| compound | space group | system | method | remark | result |
|---|---|---|---|---|---|
| Sr2AuAs | Fm-3m | - | LDA | without LO-TO splitting | highest phonon wavenumber at q = 0 (without LO–TO splitting) 132 1/cm |
| PdNiF6 | R-3 | +2.25% shear, axes [0001] and [11-20] | MN15-L | - | largest on-site spin moment 1.835 μ_B |
| Rb3ScCl6 | Fm-3m | hole carriers | HSE06 + SOC | - | thermoelectric power (TEP) at 600 K with doping of 1e+18 per cubic centimetre 801 uV/K; thermoelectric power (TEP) at 600 K with doping of 1e+19 per cubic centimetre 603 uV/K; thermoelectric power (TEP) at 600 K with doping of 1e+20 per cubic centimetre 404 uV/K; thermoelectric power (TEP) at 600 K with doping of 1e+21 per cubic centimetre 205 uV/K |
| Sr3ZnAl4O10 | Pca21 | - | r2SCAN | - | distance between the nearest aluminum and oxygen atoms 1.72 Å; distance between the nearest zinc and oxygen atoms 1.91 Å; distance between the nearest strontium and oxygen atoms 2.42 Å |
| NaGdP4O12 | P21/c | - | r2SCAN | - | per-atom electron population of the occupied Gd(5d) states 1.1; Gd 5d-band center vs. VBM (occupied states) -3.42 eV; per-atom electron population of the occupied Gd(4f) states 7.0; Gd 4f-band center vs. VBM (occupied states) -1.94 eV; per-atom electron population of the occupied P(3p) states 1.1; P 3p-band center vs. VBM (occupied states) -5.52 eV |
| InSbTe3 | R3m | - | vdW-DF3-opt2 | - | formation enthalpy -0.18 eV atom⁻¹ |
| Tc(HF2)F4 | P-1 | - | r2SCAN+rVV10 | - | distance between the nearest hydrogen and fluorine atoms 1.14 Å; distance between the nearest technetium and fluorine atoms 1.84 Å |
| Mg3Ta2O8 | C2/c | - | r2SCAN | - | stiffness coefficient c46 5.0 GPa |
| Fr2AsIBr4 | I4mm | - | PBEsol | - | Debye temperature from elastic constants 102.3 K |
| Ti3ReNi2 | P4/mmm | uniaxial [100] strain of -3% | r2SCAN | - | average volume per atom 13.8 Å3/atom |
| Sc6BiP2S3 | C2/m | - | r2SCAN | - | stiffness coefficient c11 181 GPa; stiffness coefficient c12 40.8 GPa; stiffness coefficient c13 43.6 GPa; stiffness coefficient c22 167 GPa; stiffness coefficient c23 64.3 GPa; stiffness coefficient c33 161 GPa |
| Sr2FeO3F | P4/nmm | neutral Fe vacancy, Fe-rich | r2SCAN+U | - | total moment difference (final − initial) 2 μ_B |
| Rb3Cr(OH)6 | R-3c | - | r2SCAN+U | - | E_hull 0.0 meV atom⁻¹; theoretical density 3.36 g/cm³ |
| rutile magnesium fluoride | - | substitutional sulfur impurity at the fluorine site | HSE06 | further charges may be stable | 300 K emission peak width (FWHM) for capture of a VBM hole by the -1 charge state 0.78 eV |
| CoNi7Si8 | P-1 | at 300 K | r2SCAN | metallic, and in good metals electrons carry most of the heat; the lattice part leaves out scattering by electrons, so may be too high | lattice thermal conductivity along the a axis within a single 100 nm grain 6.8 W/(m·K); lattice contribution to the thermal conductivity along b within one grain of size 100 nm 6.7 W/(m·K); lattice thermal conductivity along the c axis within a single 100 nm grain 6.3 W/(m·K) |
| V3Ru | Fm-3m | - | r2SCAN | - | average V Bader charge 0.62 e; average Ru Bader charge -1.85 e |
| Mg2PN3 | Cmc21 | +2.4% uniaxial strain along [010] | r2SCAN | - | strain energy 4.151 meV atom⁻¹; stress along the uniaxial loading direction (positive for tension) 5.346 GPa |
| BaYFeO4 | Pnma | - | r2SCAN+U | - | elastic shear modulus 71.5 GPa; E 183 GPa; Poisson's ratio (μ) 0.28; theoretical density 5.97 g/cm³; bulk modulus of elasticity 140 GPa; universal anisotropy index (5G_V/G_R + K_V/K_R − 6) 0.23 |
| Ti6CSe2 | C2/m | under biaxial strain of -3.6% in the (001) plane | rMS-RPBEl | - | density of states N(E) averaged over approximately E_F ± 0.2 eV 0.600 states/eV per atom |
| rutile zinc difluoride | - | - | r2SCAN+D3 | the highest of several in any direction | ω_LO(Γ) 513 1/cm |
| vertical Bi2Te2S/PtO2 heterostructure of monolayers | - | - | r2SCAN+rVV10 | - | binding energy per unit area 16.30 meV/Å²; d_interlayer 3.021 Å |
| Y4O4S3 | Amm2 | - | DD-r2SCANH with spin-orbit coupling | - | DD-r²SCANH E_g(min. direct) − E_g(fundamental) 0.00 eV |
| RhCuAuZn | Pmmm | - | r2SCAN | - | DOS at E_F with SOC 0.55 per eV per atom |
| InGaZnO4 | P2/m | Sn on In's site next to a vacancy of O, an ordered alloy | HSE06 | shallow levels aren't counted | highest thermodynamically stable charge state 3 e; lower limit of the stable charge-state range 1 e |